Computed values

- barium digermanide [I4/mmm, #139]: DFT-r2SCAN longitudinal wave speed cL in a polycrystal 3.549 km/s, transverse sound velocity vt of the polycrystalline aggregate 1.810 km/s, Debye temperature ΘD from the average sound velocity 204.1 K
- Ga3AlIn2N2As4 [P1, #1]: PET-OMat-S (machine-learned potential) longitudinal wave speed cL in a polycrystal 4.808 km/s, transverse sound velocity vt of the polycrystalline aggregate 2.679 km/s, Debye temperature ΘD from the average sound velocity 324.5 K
- Ba2Li4AsP3 [Amm2, #38]: DFT-r2SCAN longitudinal wave speed cL in a polycrystal 5.112 km/s, transverse sound velocity vt of the polycrystalline aggregate 3.261 km/s, Debye temperature ΘD from the average sound velocity 388.4 K
- Co2Pt2Ni5 [C2/m]: DFT-PBEsol longitudinal wave speed cL in a polycrystal 5.500 km/s, transverse sound velocity vt of the polycrystalline aggregate 2.926 km/s, Debye temperature ΘD from the average sound velocity 430.4 K
- Os2TiGe [Fm-3m, #225]: DFT-HSE06 longitudinal wave speed cL in a polycrystal 5.759 km/s, transverse sound velocity vt of the polycrystalline aggregate 3.189 km/s, Debye temperature ΘD from the average sound velocity 439.5 K
- CsCl-type InLa [Pm-3m, #221]: MACE-MPA-0 (machine-learned potential) longitudinal wave speed cL in a polycrystal 3.128 km/s, transverse sound velocity vt of the polycrystalline aggregate 1.451 km/s, Debye temperature ΘD from the average sound velocity 155.0 K
- Cs2KIrH6 [Fm-3m]: MACE-MPA-0 (machine-learned potential) longitudinal wave speed cL in a polycrystal 2.926 km/s, transverse sound velocity vt of the polycrystalline aggregate 1.512 km/s, Debye temperature ΘD from the average sound velocity 194.4 K
- Sn3GeS8 [P1]: DFT-PBEsol longitudinal wave speed cL in a polycrystal 2.635 km/s, transverse sound velocity vt of the polycrystalline aggregate 1.549 km/s, Debye temperature ΘD from the average sound velocity 171.2 K
- Ir7Ta [Fm-3m, #225]: PET-OMat-S (machine-learned potential) longitudinal wave speed cL in a polycrystal 5.191 km/s, transverse sound velocity vt of the polycrystalline aggregate 3.010 km/s, Debye temperature ΘD from the average sound velocity 404.8 K
- Sn3Fe6Ti2Hf [Immm, #71]: DFT-PBEsol longitudinal wave speed cL in a polycrystal 6.052 km/s, transverse sound velocity vt of the polycrystalline aggregate 3.457 km/s, Debye temperature ΘD from the average sound velocity 478.7 K
- LaMg2Ba [Fm-3m, #225]: SevenNet-0 (machine-learned potential) longitudinal wave speed cL in a polycrystal 2.999 km/s, transverse sound velocity vt of the polycrystalline aggregate 1.454 km/s, Debye temperature ΘD from the average sound velocity 147.4 K
- HgIr7 [Fm-3m, #225], on the lattice of Ir7In: DFT-PBEsol longitudinal wave speed cL in a polycrystal 5.113 km/s, transverse sound velocity vt of the polycrystalline aggregate 2.769 km/s, Debye temperature ΘD from the average sound velocity 376.4 K
- Cu2CdSiTe2S2 [Fmm2]: DFT-PBEsol longitudinal wave speed cL in a polycrystal 4.276 km/s, transverse sound velocity vt of the polycrystalline aggregate 2.119 km/s, Debye temperature ΘD from the average sound velocity 250.1 K
- NiPt2Fe [I-4m2, #119]: DFT-PBEsol longitudinal wave speed cL in a polycrystal 4.749 km/s, transverse sound velocity vt of the polycrystalline aggregate 2.342 km/s, Debye temperature ΘD from the average sound velocity 331.2 K
- InGa3NAs3 [Cm]: PET-OMAD-S (machine-learned potential) longitudinal wave speed cL in a polycrystal 4.564 km/s, transverse sound velocity vt of the polycrystalline aggregate 2.460 km/s, Debye temperature ΘD from the average sound velocity 297.6 K
- Mo5Nb3 [Im-3m, #229]: PET-OMAD-S (machine-learned potential) longitudinal wave speed cL in a polycrystal 5.627 km/s, transverse sound velocity vt of the polycrystalline aggregate 2.675 km/s, Debye temperature ΘD from the average sound velocity 355.2 K